{"compound": "ordered Sc₀.₂₅In₀.₇₅N", "space_group": "Pm3̄m, no. 221", "method": "r2SCAN", "volume of the conventional unit cell [Å³]": 98.76, "number of atoms in the cell": 8, "volume per atom [Å³]": 12.35}
{"compound": "KCa₄Ta₃S₁₂", "space_group": "I4̄2d, no. 122", "method": "r2SCAN", "unit cell volume [Å³]": 2199, "number of atoms in the cell": 80, "volume per atom [Å³]": 27.49}
{"compound": "H₄PbNCl₃", "space_group": "R3, no. 146", "method": "LDA", "unit-cell volume (hexagonal axes, 27 atoms) [Å³]": 487.0}
{"compound": "Sc₂Pd₅Al", "space_group": "Pbam, no. 55", "method": "r2SCAN", "unit cell volume (16 atoms) [Å³]": 252.3}
{"compound": "Rb₂CuBr₂Cl₂", "space_group": "Cmce, no. 64", "method": "r2SCAN+U+rVV10", "conventional cell volume (28 atoms) [Å³]": 827.1}
{"compound": "Ti2Ta5V2Ge3C6", "space_group": "P-6m2", "method": "r2SCAN", "conventional cell volume [Å³]": 447.8, "number of formula units Z": 2, "volume per atom [Å³]": 12.44}
{"compound": "zinc-blende AlP", "space_group": "F-43m", "method": "PBEsol", "volume of the unit cell (Z = 4) [Å³]": 163.8}
{"compound": "KScTi₂O₆", "space_group": "Pmc2₁, no. 26", "method": "r2SCAN", "unit-cell volume [Å³]": 221.0, "number of atoms in the cell": 20}
{"compound": "ZnSnO₃", "space_group": "R3m, no. 160", "method": "MACE-MPA-0+D3(BJ) (machine-learned potential)", "cell volume V (hexagonal axes, 15 atoms) [Å³]": 181.2}
{"compound": "CuPt-ordered Ga2AsSb", "space_group": "R3m", "method": "PET-OMAD-S (machine-learned potential)", "cell volume V (hexagonal axes) [Å³]": 306.9, "number of atoms in the cell": 12}
{"compound": "Ti₅Ni₇", "space_group": "P3̄m1, no. 164", "method": "PET-OMat-S (machine-learned potential)", "cell volume V [Å³]": 156.7, "number of atoms in the cell": 12}
{"compound": "ordered Ta₀.₈₇₅Nb₀.₁₂₅N", "space_group": "P6̄m2, no. 187", "method": "r2SCAN", "volume of the unit cell (16 atoms) [Å³]": 169.7}
{"compound": "Tm₃Mg₂Al", "space_group": "P3̄m1, no. 164", "method": "r2SCAN", "volume of the unit cell (6 atoms) [Å³]": 147.5}
{"compound": "Pb2ZrHfO6", "space_group": "Pmm2", "method": "PBEsol", "volume of the conventional unit cell (10 atoms) [Å³]": 142.1}
{"compound": "In₂GaAl₃Se₃S₃", "space_group": "P31m, no. 157", "method": "rVV10", "unit-cell volume (Z = 1) [Å³]": 305.4}
{"compound": "Co₂IrZn", "space_group": "P4/mmm, no. 123", "method": "r2SCAN", "volume of the conventional unit cell (Z = 1) [Å³]": 50.59}
{"compound": "Cs₃LaCl₆", "space_group": "P2₁/c, no. 14", "method": "PBE", "unit cell volume (Z = 2) [Å³]": 841.4, "volume per atom [Å³]": 42.07}
{"compound": "ordered Cd₀.₃₇₅Hg₀.₆₂₅S₀.₅Se₀.₅", "space_group": "P3m1, no. 156", "method": "Stillinger-Weber (force field)", "cell volume [Å³]": 422.9, "number of atoms in the cell": 16}
{"compound": "InWO₂", "space_group": "R3̄m, no. 166", "method": "PBEsol", "volume of the unit cell (hexagonal axes) [Å³]": 157.5, "number of atoms in the cell": 12}
{"compound": "Rb₃OBr", "space_group": "Pnma, no. 62", "method": "r2SCAN+rVV10", "conventional cell volume [Å³]": 617.2, "number of formula units Z": 4}
{"compound": "Ti4MoCo", "space_group": "P3m1", "method": "r2SCAN", "unit cell volume [Å³]": 92.34, "number of formula units Z": 1}
{"compound": "Sr₂IrCd", "space_group": "Cm, no. 8", "method": "LDA", "volume of the conventional unit cell (Z = 2) [Å³]": 250.0}
{"compound": "Ti3BiN", "space_group": "Cmcm", "method": "r2SCAN", "volume of the unit cell [Å³]": 320.2, "number of formula units Z": 4, "volume per atom [Å³]": 16.01}
{"compound": "Sn₃SiGe₃C₃", "space_group": "Cm, no. 8", "method": "MACE-MPA-0 (machine-learned potential)", "volume of the unit cell (20 atoms) [Å³]": 356.3}
{"compound": "Ni₆Rh₂Pt", "space_group": "C2/m, no. 12", "method": "r2SCAN", "cell volume V [Å³]": 216.0, "number of formula units Z": 2, "volume per atom [Å³]": 12.00}
{"compound": "ZrTi3Ge2", "space_group": "I4mm", "method": "HSE06", "unit cell volume [Å³]": 204.7, "number of atoms in the cell": 12, "volume per atom [Å³]": 17.05}
{"compound": "NaLiIn₂Sn₂", "space_group": "P4̄m2, no. 115", "method": "r2SCAN", "unit cell volume [Å³]": 161.1, "number of formula units Z": 1}
{"compound": "Nb₅Cu", "space_group": "P4/mmm, no. 123", "method": "PBEsol", "conventional cell volume [Å³]": 99.26, "number of atoms in the cell": 6}
{"compound": "ordered Gd₃Ga₀.₂Al₀.₈", "space_group": "R3, no. 146", "method": "PBE+U", "unit-cell volume (hexagonal axes, 60 atoms) [Å³]": 1735, "volume per atom [Å³]": 28.91}
{"compound": "ordered Cd₀.₅Zn₀.₅S", "space_group": "P3m1, no. 156", "method": "PBEsol", "unit cell volume (4 atoms) [Å³]": 87.84}
{"compound": "NaTiOF₃", "space_group": "Cc, no. 9", "method": "r2SCAN", "volume of the unit cell (48 atoms) [Å³]": 632.2, "volume per atom [Å³]": 13.17}
{"compound": "SiO₂", "space_group": "Ama2, no. 40", "method": "PBEsol", "volume of the conventional unit cell [Å³]": 372.3, "number of atoms in the cell": 24}